Simulation summary

a-Al2O3–crystalline RhTa interface by r2SCAN with HSE06 band edges (remark: a learned potential made the glass; doubtful) -> EF − Ev at the interface 4.268 eV